Simulation summary

At the PET-OMAD-S (machine-learned potential) level, monoclinic Ni2AgS4 in P2/m (6 GPa) shows an atomic volume of 15.5 Å^3/atom.
According to PBEsol, orthorhombic MgCdHg2Se4 in Pmm2 has an atomic volume of 28.1 Å^3/atom.
According to r²SCAN+rVV10, triclinic HfS2Br2 in P-1 has an atomic volume of 25.9 Å^3/atom.
According to PET-OMAD-S (machine-learned potential), tetragonal Hf2Si in I4/mcm has an atomic volume of 18.2 Å^3/atom.
At the r²SCAN+rVV10 level, rhombohedral Al2BiSb in R-3m shows an atomic volume of 24.5 Å^3/atom.
According to r2SCAN, ZrSiSe4 in I41/a has an atomic volume of 22.3 Å^3/atom.
According to r²SCAN+U, tetragonal Bi2NiO6 in P4_2/mnm has an atomic volume of 12.6 Å^3/atom.
At the r2SCAN level, monoclinic TlMn2Se4 in P2/m shows an atomic volume of 25.9 Å^3/atom.
At the r²SCAN+U level, Bi2NiScO6 in Pc shows an atomic volume of 12.4 Å^3/atom.
According to PET-OMat-S (machine-learned potential), SrCaPt2Zn in Imm2 has an atomic volume of 22.8 Å^3/atom.
According to r2SCAN, hexagonal La3Al4Sn2 in P-62m has an atomic volume of 25.4 Å^3/atom.
At the r2SCAN level, orthorhombic Mg2MnWN4 in Pmma shows an atomic volume of 9.7 Å^3/atom.